DFT results

HSE gives interstitial Si in Tl2SiS3 (space group P-1) (remark: further charges may be stable) an ε(0/+) − E$_{v}$ of 1.83 eV and an E$_{c}$ − ε(0/+) of 0.81 eV.
HSE gives an aluminum-for-beryllium substitution (AlBe) in ordered BeTe$_{0.75}$Se$_{0.25}$ (space group #115) (2g (0, 0.5, 0.61)) (remark: further charges may be stable) an ε(0/+) − E$_{v}$ of 2.28 eV, an E$_{c}$ − ε(0/+) of 0.35 eV, an ε(-/0) − E$_{v}$ of 2.48 eV and an E$_{c}$ − ε(-/0) of 0.15 eV.
HSE predicts that a magnesium-on-silicon antisite defect (MgSi) in Mg$_{2}$SiSe$_{4}$ (space group #62) has an ε(0/2+) − E$_{v}$ of 0.70 eV, an E$_{c}$ − ε(0/2+) of 2.37 eV, an ε(2-/0) − E$_{v}$ of 0.92 eV and an E$_{c}$ − ε(2-/0) of 2.15 eV.
r²SCAN with HSE06 band edges gives a nitrogen-for-carbon substitution (NC) in SiC (space group #186) (Wyckoff position 2a (0, 0, 0.3)) (remark: further charges may be stable) an ε(0/+) − E$_{v}$ of 2.80 eV and an E$_{c}$ − ε(0/+) of 0.07 eV. Measurements on SiC (6H, P63mc) find a defect level below the conduction band of 0.085 eV (for N, donor, level D1) and a defect level below the conduction band of 137.6 meV (for N, donor, cubic site c1).
HSE gives interstitial selenium ($\mathrm{Se_{i}}$) in K$_{2}$AgAs$_{3}$Se$_{6}$ (space group #14) (remark: further charges may be stable) an ε(0/2+) − E$_{v}$ of 0.44 eV, an E$_{c}$ − ε(0/2+) of 1.69 eV, an ε(2-/0) − E$_{v}$ of 1.61 eV and an E$_{c}$ − ε(2-/0) of 0.53 eV.
r²SCAN with HSE06 band edges gives a sulfur-on-fluorine antisite defect (SF) in SrAgSF (space group #129) (remark: further charges may be stable; The perfect crystal gains by a distortion that a defect or a carrier set off in another calculation, so it is probably unstable at 0 K, and these numbers are for the undistorted form) an ε(-/+) − E$_{v}$ of 0.93 eV and an E$_{c}$ − ε(-/+) of 1.39 eV.
DD-RSH-CAM predicts that a nitrogen-for-tellurium substitution (NTe) in copper magnesium tin telluride Cu$_{2}$MgSnTe$_{4}$ (space group #121) has an ε(-/0) − E$_{v}$ of 0.06 eV and an E$_{c}$ − ε(-/0) of 1.11 eV.
HSE predicts that Li on Sr's site in Sr6SnO8 (space group Fm-3m) has an ε(-/+) − E$_{v}$ of 1.05 eV and an E$_{c}$ − ε(-/+) of 2.92 eV.
r²SCAN with HSE06 band edges gives a missing neodymium atom (VNd) in barium neodymium gallium oxide BaNdGaO$_{4}$ (space group #19) (remark: 4f levels left out) an ε(3-/2-) − E$_{v}$ of 1.79 eV and an E$_{c}$ − ε(3-/2-) of 3.68 eV.
PBE0 predicts that the aluminum–lithium complex ($\mathrm{Al_{Si}}$–$\mathrm{Li_{i}}$) in α-quartz SiO$_{2}$ (space group #154) has an ε(0/+) − E$_{v}$ of 0.66 eV.
HSE predicts that interstitial sodium ($\mathrm{Na_{i}}$) in sodium cadmium arsenide NaCdAs (space group #62) has an ε(0/+) − E$_{v}$ of 0.23 eV and an E$_{c}$ − ε(0/+) of 0.00 eV.
r²SCAN with HSE06 band edges predicts that interstitial yttrium ($\mathrm{Y_{i}}$) in scheelite-type YVO$_{4}$ (space group #88) (remark: further charges may be stable) has an ε(2+/3+) − E$_{v}$ of 1.33 eV and an E$_{c}$ − ε(2+/3+) of 3.07 eV.
HSE gives Ge on Be's site in BeGeN2 (space group Pna21) (remark: further charges may be stable) an ε(0/2+) − E$_{v}$ of 3.79 eV and an E$_{c}$ − ε(0/2+) of 1.23 eV.
r²SCAN with HSE06 band edges predicts that a fluorine-for-oxygen substitution (FO) in calcio-olivine (Ca$_{2}$SiO$_{4}$) (4c site (0.04, 0.25, 0.7)) has an ε(-/+) − E$_{v}$ of 4.42 eV and an E$_{c}$ − ε(-/+) of 1.50 eV.
HSE predicts that Zr vacancy in K2Zr(BO3)2 (space group R-3m) has an ε(4-/2-) − E$_{v}$ of 2.50 eV and an E$_{c}$ − ε(4-/2-) of 2.79 eV.
r²SCAN with HSE06 band edges predicts that a nitrogen-for-oxygen substitution (NO) in indium tungsten oxide In$_{6}$WO$_{12}$ (space group #148) (at (0.02, 0.18, 0.88), Wyckoff 18f) has an ε(2+/3+) − E$_{v}$ of 1.44 eV and an E$_{c}$ − ε(2+/3+) of 2.26 eV.
HSE gives a lithium-for-zinc substitution (LiZn) in ordered Cd$_{0.5}$Zn$_{0.5}$Te (space group #160) an ε(-/0) − E$_{v}$ of 0.06 eV and an E$_{c}$ − ε(-/0) of 1.62 eV.
r²SCAN with HSE06 band edges predicts that a carbon-for-bismuth substitution (CBi) in Hf-Ni-Bi compound Hf$_{3}$Ni$_{4}$Bi$_{4}$ (space group #121) (4e site (0, 0, 0.27)) has an ε(0/+) − E$_{v}$ of 0.29 eV and an E$_{c}$ − ε(0/+) of 0.27 eV.
HSE gives interstitial oxygen ($\mathrm{O_{i}}$) in fergusonite LuTaO$_{4}$ (space group #15) an ε(0/2+) − E$_{v}$ of 0.77 eV, an E$_{c}$ − ε(0/2+) of 4.95 eV, an ε(2-/0) − E$_{v}$ of 2.90 eV and an E$_{c}$ − ε(2-/0) of 2.82 eV.
DD-RSH-CAM predicts that a missing carbon atom (VC) in B$_{2}$CS (space group #122) (remark: further charges may be stable) has an ε(0/2+) − E$_{v}$ of 1.11 eV, an E$_{c}$ − ε(0/2+) of 1.20 eV, an ε(-/0) − E$_{v}$ of 1.92 eV, an E$_{c}$ − ε(-/0) of 0.39 eV, an ε(2-/-) − E$_{v}$ of 2.21 eV and an E$_{c}$ − ε(2-/-) of 0.10 eV.
HSE predicts that interstitial magnesium ($\mathrm{Mg_{i}}$) in glassy Sn$_{33.33}$O$_{66.67}$ (averaged over sites) (remark: this method failed its lab check; a learned potential made the glass; only 3 of 6 sites gave a value; the carrier often lies away from the defect) has an ε(0/+) − E$_{v}$ of 2.36 eV and an E$_{c}$ − ε(0/+) of 0.03 eV.
r²SCAN with HSE06 band edges predicts that interstitial indium ($\mathrm{In_{i}}$) in indium titanium oxide In$_{2}$TiO$_{5}$ (space group #62) (remark: further charges may be stable) has an ε(+/3+) − E$_{v}$ of 3.50 eV.
HSE gives interstitial strontium ($\mathrm{Sr_{i}}$) in Sr$_{3}$TeS$_{2}$ (space group #71) (remark: further charges may be stable) an ε(+/2+) − E$_{v}$ of 2.48 eV, an E$_{c}$ − ε(+/2+) of 0.16 eV, an ε(0/+) − E$_{v}$ of 2.61 eV and an E$_{c}$ − ε(0/+) of 0.04 eV.
HSE gives a missing copper atom (VCu) in CuAl$_{3}$P$_{2}$Se$_{2}$ (space group #115) an ε(-/0) − E$_{v}$ of 0.18 eV and an E$_{c}$ − ε(-/0) of 1.73 eV.
HSE gives Li on Zn's site in Zn3Te2Se (space group Cc) (site 4a at 0 0.08 0) an ε(-/0) − E$_{v}$ of 0.06 eV and an E$_{c}$ − ε(-/0) of 2.17 eV.
HSE gives interstitial sulfur ($\mathrm{S_{i}}$) in perovskite SrHfS$_{3}$ (remark: further charges may be stable) an ε(2+/4+) − E$_{v}$ of 0.28 eV, an E$_{c}$ − ε(2+/4+) of 2.04 eV, an ε(0/2+) − E$_{v}$ of 0.68 eV, an E$_{c}$ − ε(0/2+) of 1.64 eV, an ε(2-/0) − E$_{v}$ of 2.21 eV and an E$_{c}$ − ε(2-/0) of 0.11 eV.
r²SCAN gives Pd on In's site in amorphous In2O3 (mean over sites) (remark: the same calculation in HSE06 failed its lab check; a learned potential made the glass; only 2 of 6 sites gave a value) an ε(3-/2-) − E$_{v}$ of 2.40 eV.
HSE predicts that N on O's site in BaZn(CO3)F2 (space group P63/m) has an ε(-/0) − E$_{v}$ of 2.72 eV and an E$_{c}$ − ε(-/0) of 4.43 eV.
r²SCAN with HSE06 band edges predicts that an oxygen-for-fluorine substitution (OF) in cesium gold fluoride CsAu$_{2}$F$_{7}$ (space group #15) (4e site (0, 0.68, 0.25)) (remark: further charges may be stable) has an ε(-/0) − E$_{v}$ of 2.92 eV and an E$_{c}$ − ε(-/0) of 1.09 eV.
r²SCAN+rVV10 with HSE06 band edges gives an indium-for-cadmium substitution (InCd) in CdGaSbSe (space group #160) an ε(0/+) − E$_{v}$ of 0.96 eV and an E$_{c}$ − ε(0/+) of 0.01 eV.
r²SCAN with HSE06 band edges predicts that Sr vacancy in SrLaInO4 (space group Pca21) has an ε(2-/-) − E$_{v}$ of 1.27 eV and an E$_{c}$ − ε(2-/-) of 3.04 eV.
r²SCAN with HSE06 band edges gives interstitial Sc in cubic Sc2O3 (space group Ia-3) an ε(-/0) − E$_{v}$ of 5.21 eV and an E$_{c}$ − ε(-/0) of 0.48 eV.